Simulation summary

## Al$_4$SiO$_8$ in C2/m, no. 12, Al antisite on the Si site, at the chemical potential limit most favorable to the defect
r2SCAN with HSE06 band edges results
remark: further charges may be stable
formation energy with Fermi level at valence band top (charge -1): 2.14 eV

## cubic Sc2O3 in Ia-3, interstitial Ta, in the growth that favours it most
r2SCAN with HSE06 band edges results
formation energy with Fermi level at valence band top (charge +5): -10.83 eV
formation energy with Fermi level at valence band top (charge +4): -8.29 eV
formation energy with Fermi level at valence band top (charge +3): -5.10 eV
formation energy with Fermi level at valence band top (charge 0): 6.16 eV

## O-form phosphorus pentoxide, O vacancy, 16b site (0.08, 0.31, 0.02), under growth conditions most favorable to the defect
r2SCAN with HSE06 band edges results
remark: further charges may be stable
formation energy with Fermi level at valence band top (charge +2): -4.23 eV
formation energy with Fermi level at valence band top (charge +1): -1.80 eV
formation energy with Fermi level at valence band top (charge 0): 0.33 eV

## Al2GeSe in I-42d, Al vacancy, in the growth that favours it most
r2SCAN with HSE06 band edges results
formation energy with Fermi level at valence band top (charge +1): 1.58 eV
formation energy with Fermi level at valence band top (charge 0): 2.23 eV
formation energy with Fermi level at valence band top (charge -1): 2.97 eV
formation energy with Fermi level at valence band top (charge -2): 4.46 eV
formation energy with Fermi level at valence band top (charge -3): 6.34 eV

## macedonite (lead titanate), Ti self-interstitial, at the chemical potential limit most favorable to the defect
r2SCAN with HSE06 band edges results
formation energy with Fermi level at valence band top (charge +1): 3.87 eV
formation energy with Fermi level at valence band top (charge 0): 6.70 eV

## high-pressure clinoenstatite (magnesium metasilicate), Mg antisite on the Si site, at the chemical potential limit most favorable to the defect
r2SCAN with HSE06 band edges results
formation energy with Fermi level at valence band top (charge +2): 3.61 eV
formation energy with Fermi level at valence band top (charge +1): 3.89 eV
formation energy with Fermi level at valence band top (charge -1): 5.85 eV
formation energy with Fermi level at valence band top (charge -2): 8.86 eV

## TbTaO4 in C2/c, Zr on Tb's site, in the growth that favours it most
r2SCAN with HSE06 band edges results
formation energy with Fermi level at valence band top (charge +1): -3.83 eV
formation energy with Fermi level at valence band top (charge -1): 6.36 eV

## In$_8$As$_7$P in F$\bar{4}$3m, no. 216, Sn replacing In, Wyckoff 16e, fractional coordinates (0.13, 0.13, 0.13), defect formation energy minimized over allowed chemical potentials
r2SCAN+rVV10 with HSE06 band edges results
remark: further charges may be stable
formation energy with Fermi level at valence band top (charge +1): -0.55 eV
formation energy with Fermi level at valence band top (charge 0): -0.03 eV

## TbSF in P4/nmm, no. 129, Br replacing S, at the chemical potential limit most favorable to the defect
r2SCAN with HSE06 band edges results
formation energy with Fermi level at valence band top (charge +1): -1.95 eV
formation energy with Fermi level at valence band top (charge 0): 0.20 eV

## Ga2SiS in I-42d, Gd on Ga's site, in the growth that favours it most
r2SCAN with HSE06 band edges results
formation energy with Fermi level at valence band top (charge +2): 1.87 eV
formation energy with Fermi level at valence band top (charge +1): 2.40 eV
formation energy with Fermi level at valence band top (charge 0): 2.86 eV
formation energy with Fermi level at valence band top (charge -1): 4.87 eV
formation energy with Fermi level at valence band top (charge -2): 7.24 eV

## In$_2$TeSe$_4$ in I4/m, no. 87, Ni replacing Te, at the chemical potential limit most favorable to the defect
r2SCAN+rVV10 with HSE06 band edges results
remark: further charges may be stable
formation energy with Fermi level at valence band top (charge 0): 1.01 eV
formation energy with Fermi level at valence band top (charge -1): 2.61 eV
formation energy with Fermi level at valence band top (charge -2): 5.46 eV

## Hg$_2$P$_3$Cl in C2/c, no. 15, O replacing Cl, at the chemical potential limit most favorable to the defect
r2SCAN with HSE06 band edges results
formation energy with Fermi level at valence band top (charge +1): 0.11 eV
formation energy with Fermi level at valence band top (charge 0): 1.80 eV
formation energy with Fermi level at valence band top (charge -1): 2.50 eV

## ZnMoTeO$_6$ in P2$_1$2$_1$2, no. 18, Te antisite on the Mo site, at the chemical potential limit most favorable to the defect
r2SCAN+rVV10 with HSE06 band edges results
formation energy with Fermi level at valence band top (charge +2): -0.51 eV
formation energy with Fermi level at valence band top (charge 0): 1.32 eV
formation energy with Fermi level at valence band top (charge -1): 4.21 eV
formation energy with Fermi level at valence band top (charge -2): 6.61 eV

## ZnP2S6 in C2/c, interstitial H, in the growth that favours it most
r2SCAN with HSE06 band edges results
formation energy with Fermi level at valence band top (charge +1): -0.30 eV
formation energy with Fermi level at valence band top (charge 0): 1.77 eV
formation energy with Fermi level at valence band top (charge -1): 2.43 eV

## Sr$_3$Sc$_2$O$_6$ in I4/mmm, no. 139, Cl replacing O, Wyckoff 4e, fractional coordinates (0, 0, 0.3), defect formation energy minimized over allowed chemical potentials
r2SCAN with HSE06 band edges results
remark: further charges may be stable
formation energy with Fermi level at valence band top (charge +1): -1.85 eV
formation energy with Fermi level at valence band top (charge 0): 1.29 eV

## AgAlP2S6 in Fdd2, As on S's site, site 16b at 0.01 0.28 0.84, in the growth that favours it most
r2SCAN with HSE06 band edges results
formation energy with Fermi level at valence band top (charge +1): 0.73 eV
formation energy with Fermi level at valence band top (charge 0): 1.39 eV
formation energy with Fermi level at valence band top (charge -1): 2.95 eV

## Bi$_2$GeO$_5$ in Cmc2$_1$, no. 36, Ge vacancy, at the chemical potential limit most favorable to the defect
r2SCAN with HSE06 band edges results
formation energy with Fermi level at valence band top (charge +4): 2.04 eV
formation energy with Fermi level at valence band top (charge +3): 1.25 eV
formation energy with Fermi level at valence band top (charge +1): 3.15 eV
formation energy with Fermi level at valence band top (charge 0): 3.49 eV
formation energy with Fermi level at valence band top (charge -1): 5.48 eV
formation energy with Fermi level at valence band top (charge -2): 7.39 eV

## MgCdO$_2$ in R$\bar{3}$m, no. 166, Li replacing Mg, at the chemical potential limit most favorable to the defect
r2SCAN with HSE06 band edges results
formation energy with Fermi level at valence band top (charge +1): 1.36 eV
formation energy with Fermi level at valence band top (charge 0): 1.40 eV
formation energy with Fermi level at valence band top (charge -1): 2.10 eV

## CdInSbTe in R3m, no. 160, Sb antisite on the Te site, at the chemical potential limit most favorable to the defect
r2SCAN+rVV10 with HSE06 band edges results
formation energy with Fermi level at valence band top (charge 0): 0.62 eV
formation energy with Fermi level at valence band top (charge -1): 0.66 eV

## RbSbS$_2$ in P$\bar{1}$, no. 2, H at an interstitial site, at the chemical potential limit most favorable to the defect
r2SCAN+rVV10 with HSE06 band edges results
formation energy with Fermi level at valence band top (charge +1): -0.10 eV
formation energy with Fermi level at valence band top (charge 0): 1.77 eV
formation energy with Fermi level at valence band top (charge -1): 3.10 eV

## La$_3$ONS$_2$ in C2/m, no. 12, Pr replacing La, Wyckoff 4i, x = 0.2, y = 0, z = 0.67, growth conditions giving the defect its lowest formation energy
r2SCAN with HSE06 band edges results
formation energy with Fermi level at valence band top (charge 0): -0.04 eV
formation energy with Fermi level at valence band top (charge -1): 3.18 eV
formation energy with Fermi level at valence band top (charge -2): 6.55 eV

## CaAg2O4 in I41/a, interstitial Ca, in equilibrium with the phases into which the crystal would decompose
r2SCAN with HSE06 band edges results
remark: further charges may be stable
formation energy with Fermi level at valence band top (charge +1): 2.56 eV
formation energy with Fermi level at valence band top (charge 0): 4.34 eV

## Ba3Sr4O7 in Immm, K on Ba's site, site 4i at 0 0 0.15, in the growth that favours it most
r2SCAN with HSE06 band edges results
remark: further charges may be stable
formation energy with Fermi level at valence band top (charge +1): 0.96 eV

## columbite-type magnesium metavanadate in Pbcn, no. 60, Cl replacing O, Wyckoff position 8d at (0.1, 0.4, 0.05), chemical potential limit that minimizes the defect formation energy
r2SCAN with HSE06 band edges results
remark: further charges may be stable
formation energy with Fermi level at valence band top (charge +1): -0.04 eV
formation energy with Fermi level at valence band top (charge 0): 2.59 eV